{"formula": "Hg5SeTe4", "sg": "I-4", "xc": "GGA-PBE", "unit cell volume [Å³]": 725.1, "number of atoms in the cell": 20, "volume per atom [Å³]": 36.26}
{"formula": "AlCu", "sg": "Pm-3m", "xc": "PET-OMAD-S (machine-learned potential)", "unit cell volume [Å³]": 25.81, "number of atoms in the cell": 2}
{"formula": "Na2Sn3O7", "sg": "Pnma", "xc": "r²SCAN", "unit cell volume [Å³]": 611.5, "number of atoms in the cell": 48, "volume per atom [Å³]": 12.74}
{"formula": "silica", "sg": "C2", "xc": "BLYP+D3(BJ)", "unit cell volume (Z = 8) [Å³]": 406.6}